| formula | symmetry | functional | density of states effective mass of holes calculated with the HSE06 hybrid functional [m₀] |
|---|---|---|---|
| IrSCl | P63mc | HSE06 with spin-orbit coupling where it matters, at 300 K | 2.96 |